When Li2BiNpTe4 (P2/m) is calculated with r²SCAN+rVV10, the energy of formation is -0.94 eV/atom.
When Cu3BeTe4 (#121) is calculated with r²SCAN+rVV10, the energy of formation is -0.12 eV/atom.